{"formula": "rhombohedral K3ScBr6", "sg": "R-3", "xc": "r2SCAN+rVV10", "conventional cell volume (hexagonal axes) [Å³]": 1037, "number of atoms in the cell": 30}
{"formula": "quartz-type boron arsenate", "sg": "P3121", "xc": "r²SCAN", "conventional cell volume (18 atoms) [Å³]": 186.3}
{"formula": "tetragonal Ti2MoN3", "sg": "I4/mmm", "xc": "GGA-PBE", "conventional cell volume [Å³]": 117.5, "number of atoms in the cell": 12}
{"formula": "InGaO3", "sg": "Cm", "xc": "PET-OMat-S (machine-learned potential)", "conventional cell volume (Z = 4) [Å³]": 254.3}
{"formula": "trigonal ordered Cd0.5Hg0.5S", "sg": "P3m1", "xc": "r²SCAN", "conventional cell volume (4 atoms) [Å³]": 103.3}
{"formula": "Sc2AsSb", "sg": "P63/mmc", "xc": "TM", "conventional cell volume [Å³]": 180.1, "number of formula units Z": 2}
{"formula": "tetragonal Mn2Co4GeSb", "sg": "P4/mmm", "xc": "r²SCAN", "conventional cell volume (8 atoms) [Å³]": 99.17}
{"formula": "monoclinic Ag2AuGaF6", "sg": "C2/m", "xc": "GGA-PBEsol", "conventional cell volume [Å³]": 278.7, "number of formula units Z": 2}
{"formula": "orthorhombic Ti2TaCo3", "sg": "Imma", "xc": "EAM (force field)", "conventional cell volume [Å³]": 338.4, "number of formula units Z": 4, "volume per atom [Å³]": 14.10}
{"formula": "t-zirconia", "xc": "CHGNet 0.3.0 (machine-learned potential)", "conventional cell volume [Å³]": 70.41, "number of formula units Z": 2}
{"formula": "Na2Sm2Ti3O10", "sg": "I4/mmm", "xc": "HSE", "conventional cell volume (34 atoms) [Å³]": 408.7, "volume per atom [Å³]": 12.02}
{"formula": "rhombohedral MgIn2N2", "sg": "R-3m", "xc": "r²SCAN", "conventional cell volume (hexagonal axes) [Å³]": 217.8, "number of formula units Z": 3}